Within r2SCAN, Na5Ca2Al(PO4)4 (Cc) is found to have a volume of the conventional unit cell (Z = 4) of 1401 Å³ and a volume per atom of 12.51 Å³. Within revTPSS, Na5V2N5 (C2/m) is found to have a volume of the conventional unit cell of 304.3 Å³ and a number of atoms in the cell of 24. Al was studied in PET-OMat-S (machine-learned potential), where its volume of the conventional unit cell (4 atoms) equals 65.70 Å³. Within r2SCAN, SnW7Ti2 (P4/mmm) is found to have a volume of the conventional unit cell (10 atoms) of 163.2 Å³.